{"compound": "RaIF", "space_group": "P4/nmm", "method": "r²SCAN+rVV10", "electron density-of-states effective mass [m₀]": 0.50, "effective density of states in the conduction band at 300 K [per cm³]": 8.8e+18, "energy difference between the first and second conduction bands [eV]": 0.36, "effective mass of holes [m₀]": 1.8, "m*_DOS,h [m₀]": 3.9, "VB effective density of states at 300 K [per cm³]": 1.9e+20}
{"compound": "BaZrN2", "space_group": "R-3m", "system": "+1.6% biaxial strain in the (10-10) plane, other dimensions held", "method": "LDA", "Fermi-surface average of vF [10⁵ m/s]": 3.036}